LaIrCd [Cmcm]
functional: r²SCAN
density of states at the Fermi energy including spin-orbit interaction: 0.49 per eV per atom

Ca2Mg2Cu [Cmc21]
functional: r²SCAN
intraband plasma frequency: 3.81 eV
root-mean-square Fermi velocity: 5.18 ×10⁵ m/s
figure of merit ρ0λ: 19.0 ×10⁻¹⁶ Ω m²
smallest principal plasma frequency: 3.03 eV
highest plasma frequency ωp in any direction: 4.36 eV
figure of merit ρλ along the optimal transport axis: 14.6 ×10⁻¹⁶ Ω m²

Na2DyTmSe4 [P2/m]
functional: HSE
remark: 4f levels left out
theoretical lowest direct bandgap: 2.64 eV

ordered Sr0.5Ca0.5CuP [P-3m1], neutral vacant Ca site, 24-atom cell, chemical potentials of the pure elements
functional: AM05
remark: doubtful: it includes the strain energy of another functional's geometry
energy of formation: 3.60 eV

4H-AlN, Al self-interstitial
functional: r2SCAN with HSE06 band edges
remark: further charges may be stable
(3+/+) thermodynamic transition level above the valence band edge: 4.08 eV
(3+/+) thermodynamic transition level below the conduction band edge: 1.23 eV

PdCo8 [I4/mmm], +2% equibiaxial strain in (001)
functional: HSEsol
remark: doubtful: the cells may be in different spin or electronic states, so their differences needn't come from the stated change
total magnetic moment per atom: 1.79 μ_B/atom

CsErZnTe3 [Cmcm], on the r2SCAN+rVV10 structure
functional: G0W0 and the Wannier-Mott model, for the lowest exciton, which may be dark or indirect
remark: with the binding by the Wannier–Mott model; 4f levels left out
theoretical optical bandgap (Eg^opt): 2.66 eV
lab value: band gap 2.12 eV (approximate value)

SnP3 [R-3m]
functional: PBEsol with spin–orbit coupling
superconducting Tc for a Coulomb pseudopotential of 0.10: 1.3 K
superconducting Tc for a Coulomb pseudopotential of 0.16: 0.26 K

RbDyS2 [R-3m]
functional: r2SCAN+rVV10 shifted to the HSE06 gap
remark: 4f levels left out
absorption threshold for vertical transitions at α = 1 μm⁻¹: 3.92 eV
theoretical onset energy in excess of the band gap Eg: 0.73 eV
absorption threshold for vertical transitions at α = 10 μm⁻¹: 3.97 eV
direct optical absorption coefficient α at λ = 589 nm: 0.00 per μm
ideal solar cell efficiency for a 0.5 μm thick absorber with direct absorption only: 0.1 %

NiTiO3 [P1]
functional: HSE
theoretical lowest direct bandgap: 3.69 eV

Au3VSSe3 [R3m], with the lattice vectors of Ag3VSSe3
functional: r²SCAN
remark: without LO-TO splitting
highest phonon wavenumber at q = 0 (without LO–TO splitting): 369 1/cm

YScIn2N4 [P4mm], +2% biaxial (001) strain at constant perpendicular cell length
functional: HISS
theoretical band gap: 2.11 eV